Simulation summary

[vdW-DF3-opt2] trigonal I4 Pb3 Sr1 Te2 (P3̄m1): cell volume V (Z = 1) = 396.8 Å³
[DFT-r2SCAN] rhombohedral In3 S6 Sc1 (R3): cell volume V (hexagonal axes, 30 atoms) = 661.5 Å³